Q: What does r²SCAN+U give for NaMn2H2Si3BO11 (P-1, no. 2)?
A: The elastic constant (C11) is 218 GPa, the elastic constant (C12) is 53.4 GPa, the elastic constant (C13) is 46.7 GPa, the elastic constant (C22) is 134 GPa, the elastic constant (C23) is 49.5 GPa and the elastic constant (C33) is 138 GPa.

Task: estimate the HSE06 + SOC result for mobile holes (h⁺) in niobium iridium indium antimonide Nb2Ir2InSb (I-42d, no. 122).
Answer: highest power factor over relaxation time (300 K) 9.4 ×10¹⁰ W/(m K² s), highest power factor over relaxation time (600 K) 25 ×10¹⁰ W/(m K² s) and highest power factor over relaxation time (900 K) 40 ×10¹⁰ W/(m K² s)